r2SCAN meta-GGA run on SrAg (Pnma), (100) surface, ending in Sr over Ag finished: scalar surface stress ½ Tr f (positive if tensile) = 0.6 N/m
r2SCAN meta-GGA run on ZrAl3-type Pd₃In, (101) slab, a half layer of Pd termination above Pd, Pd and In finished: scalar surface stress ½ Tr f (positive if tensile) = 1.1 N/m
r2SCAN meta-GGA run on Mn₇Pd₉ (I4/mmm, tetragonal), (101) slab, a half layer of Mn₂Pd₂ termination above 2 Pd finished: scalar surface stress ½ Tr f (positive if tensile) = 0.8 N/m
r2SCAN+rVV10 run on ZrSeS₂ (P2₁/m, monoclinic), (102) slab, a half layer of S termination above a half layer of S, Zr, a half layer of S, Se, Se, a half layer of S and Zr finished: scalar surface stress ½ Tr f (positive if tensile) = 0.3 N/m
r2SCAN meta-GGA run on La2MgIrO6 (P21/c), (11-3) surface, ending in O over 3 O finished: scalar surface stress ½ Tr f (positive if tensile) = 1.3 N/m
r2SCAN meta-GGA run on V₂O(PO₄) (I4₁/amd, tetragonal), (110) slab, a half layer of V₂O₄ termination above OP, V₂O₄ and OP finished: scalar surface stress ½ Tr f (positive if tensile) = 0.7 N/m
r2SCAN meta-GGA run on YHfRh₂ (P4/mmm, tetragonal), (001) slab, a half layer of Y termination above Rh finished: scalar surface stress ½ Tr f (positive if tensile) = 2.8 N/m
r2SCAN meta-GGA run on MgZr2Ti (P4/mmm), (100) surface, ending in half a plane of MgTi over 2 Zr finished: scalar surface stress ½ Tr f (positive if tensile) = 1.5 N/m
r2SCAN meta-GGA run on Co2Ga2Sn (P-3m1), (10-10) surface, ending in half a plane of Sn over CoGa finished: scalar surface stress ½ Tr f (positive if tensile) = 1.7 N/m
r2SCAN meta-GGA run on Ca5Ga2N4 (Cmce), (001) surface, ending in half a plane of Ca over CaN finished: scalar surface stress ½ Tr f (positive if tensile) = 0.2 N/m
r2SCAN meta-GGA run on YNi4As2 (P42/mnm), (100) surface, ending in half a plane of Y over Ni finished: scalar surface stress ½ Tr f (positive if tensile) = 0.5 N/m
r2SCAN meta-GGA run on BaAl₂Ge₂ (I4/mmm, tetragonal), (103) slab, Al termination above Ge finished: scalar surface stress ½ Tr f (positive if tensile) = 0.9 N/m
r2SCAN meta-GGA run on NbO (Pm3̄m, cubic), (110) slab, a half layer of Nb₂O₂ termination above NbO finished: scalar surface stress ½ Tr f (positive if tensile) = 0.7 N/m
r2SCAN meta-GGA run on FeRh₂Se₄ (C2/m, monoclinic), (100) slab, a half layer of Fe termination above 2 Se finished: scalar surface stress ½ Tr f (positive if tensile) = 0.3 N/m
r2SCAN meta-GGA run on Pt₅ZnP (P4/mmm, tetragonal), (001) slab, a half layer of P termination above 2 Pt finished: scalar surface stress ½ Tr f (positive if tensile) = 0.9 N/m
r2SCAN meta-GGA run on Zr₆O₂N (Pnnm, orthorhombic), (001) slab, Zr₂O termination above Zr₂N finished: scalar surface stress ½ Tr f (positive if tensile) = 1.5 N/m